DFT results

Q: What does r2SCAN give for an isolated Bi solute atom in Hf₄ZrC₅ (space group I4/m)?
A: The E_sol(Bi) is 6.21 eV, the Bi solution enthalpy at saturation is 6.30 eV and the change in crystal volume on incorporating a single bismuth impurity is 24.2 Å3.